Computed values

HSE06 hybrid DFT run on O0.6364La0.1818Si0.1818 glass, tin incorporated on the silicon site (SnSi), mean over sites (remark: this method failed its lab check; a learned potential made the glass; the carrier often lies away from the defect) finished: (+/0) charge transition level above the VBM = 0.98 eV, (+/0) charge transition level below the CBM = 4.86 eV